Simulation summary

Calculations on C16H24CoKO10 (#146) with r²SCAN+rVV10 yield an electron mass (in the ab plane) of 31 m_e and an electron mass (along c) of 42 m_e.

Calculations on MgCaBaSbP (#36) with r²SCAN+rVV10 yield an electron mass (along a) of 0.17 m_e, an electron mass (along c) of 0.82 m_e and an electron mass (along b) of 1.1 m_e.

Calculations on C12H20Cl2ORuS (#2) with r²SCAN+rVV10 yield an electron mass (at 19° from a) of 2.7 m_e, an electron mass (at 12° from [01−1]) of 10 m_e and an electron mass (at 10° from [111]) of 41 m_e.

With r2SCAN, we obtain for AlPdAg2F6 (#2) an electron mass (at 13° from the normal to the bc plane) of 0.66 m_e, an electron mass (at 7° from the normal to the ac plane) of 0.81 m_e and an electron mass (at 14° from c) of 1.9 m_e.

With r²SCAN+rVV10, we obtain for SrAcAgS3 (Cmcm) an electron mass (along a) of 0.49 m_e, an electron mass (along b) of 1.3 m_e and an electron mass (along c) of 1.3 m_e.

Calculations on Al2Fe3Si3 (#2) with r2SCAN yield an electron mass (at 28° from a) of 1.8 m_e, an electron mass (at 7° from c) of 4.4 m_e and an electron mass (at 15° from the normal to the ac plane) of 9.2 m_e.

Calculations on AmOF (R-3m) with r2SCAN yield an electron mass (in the ab plane) of 7.7 m_e.

Calculations on lanarkite (Pb2O5S) with r2SCAN yield an electron mass (at 15° from a) of 0.49 m_e, an electron mass (along b) of 0.51 m_e and an electron mass (at 15° from the normal to the ab plane) of 1.1 m_e.

Calculations on AlCuTeS (#24) with r2SCAN yield an electron mass (along c) of 0.26 m_e, an electron mass (along a) of 0.27 m_e and an electron mass (along b) of 0.28 m_e.

Calculations on InTbBa2S5 (#36) with r²SCAN+rVV10 yield an electron mass (along a) of 0.22 m_e, an electron mass (along c) of 0.39 m_e and an electron mass (along b) of 0.66 m_e.

Calculations on C32H26Mn2N4O10 (#2) with r²SCAN+rVV10 yield an electron mass (along [1−10]) of 2.0 m_e and an electron mass (at 17° from [110]) of 7.8 m_e.

With r²SCAN+U, we obtain for MnBi3O6 (#36) an electron mass (along c) of 2.2 m_e, an electron mass (along a) of 2.8 m_e and an electron mass (along b) of 4.0 m_e.

Calculations on Pu2CsCl5 (#71) with r²SCAN+rVV10 yield an electron mass (along a) of 0.40 m_e, an electron mass (along c) of 1.4 m_e and an electron mass (along b) of 1.7 m_e.

Calculations on Cs2LaLuS4 (P-3m1) with r²SCAN+rVV10 yield an electron mass (in the ab plane) of 0.56 m_e and an electron mass (along c) of 0.79 m_e.

Calculations on Sb2S3O12 (#148) with r2SCAN yield an electron mass (in the ab plane) of 2.9 m_e and an electron mass (along c) of 2.7 m_e.

Calculations on Lu2KF7 (#65) with r2SCAN yield an electron mass (along c) of 0.53 m_e, an electron mass (along a) of 0.61 m_e and an electron mass (along b) of 0.62 m_e.